Calculated properties

Pt2Pd6V in Fmmm by r²SCAN -> permittivity at 633 nm (ε1) -24, permittivity at 633 nm (ε2) 31
ZnSe(110) (F-43m) grown on La2TiO5(001) (Pnma) by r2SCAN+rVV10 -> work of separation 1.13 J/m², shortest distance across 1.92 Å, interface dipole 1.89 eV
α-TaBiO4, 600 K by r²SCAN -> median free path (heat carriers) 3.2 nm, median speed (heat carriers) 1.9 km/s, median lifetime (heat carriers) 2.0 ps
huntite-type HoAl3B4O12 by r²SCAN (remark: signs depend on the cell's orientation) -> ions' part of the Pockels coefficient (r11) -0.66 pm/V, ions' part of the Pockels coefficient (r41) -0.12 pm/V